DFT results

| Formula | Space group | Method | Result |
|---|---|---|---|
| PbZnSeTe | Cc | PET-OMAD-S (machine-learned potential) | cell volume V (16 atoms) 451.7 Å³ |
| trigonal K3Cl2Br | P-3m1, No. 164 | CHGNet 0.3.0 (machine-learned potential) | cell volume V (Z = 1) 176.5 Å³; volume per atom 29.42 Å³ |
| tetragonal Sr2Cu | I4/mmm, No. 139 | PBEsol | cell volume V (Z = 2) 198.7 Å³ |
| tetragonal lithium metatitanate (Li2TiO3) | P4/nmm, No. 129 | r²SCAN | cell volume V 137.5 Å³; number of atoms in the cell 12 |